First-principles data

The 193Ir Mössbauer spectrum of orthorhombic Y$_{2}$Ir$_{5}$Ga$_{4}$ (space group Fmmm, no. 69) was studied in r²SCAN, where its mean isomer shift against Ir metal equals -0.07 mm/s.

Within r²SCAN, the 193Ir Mössbauer spectrum of orthorhombic Mg$_{6}$Ir$_{5}$Zn (space group Cmmm, no. 65) is found to have a mean isomer shift against Ir metal of -0.16 mm/s.

Within r²SCAN, the 193Ir Mössbauer spectrum of tetragonal LaIr$_{2}$GaP (space group P4/nmm, no. 129) is found to have a mean isomer shift against Ir metal of 0.03 mm/s.

Within r²SCAN, the 193Ir Mössbauer spectrum of tetragonal La$_{2}$Ir$_{4}$InSi$_{3}$ (space group P$\bar{4}$m2, no. 115) is found to have a mean isomer shift against Ir metal of 0.51 mm/s.

The 193Ir Mössbauer spectrum of tetragonal La$_{2}$Ir$_{3}$PtP$_{4}$ (space group P$\bar{4}$m2, no. 115) was studied in r²SCAN, where its mean isomer shift against Ir metal equals -0.03 mm/s.

The 193Ir Mössbauer spectrum of tetragonal Ba$_{2}$Ir$_{3}$PtSb$_{4}$ (space group P$\bar{4}$m2, no. 115) was studied in r²SCAN, where its mean isomer shift against Ir metal equals -0.38 mm/s.